Calculated properties

With LDA, we obtain for P$_{\mathrm{S}}$ (site 4 of 5) in ordered ZrSnS$_{2.5}$Se$_{1.5}$ (P3m1) (1 of 20 replaced) a total spin moment per cell of 0.991 μB and a maximum spin magnetic moment on a single atom of 0.402 μB.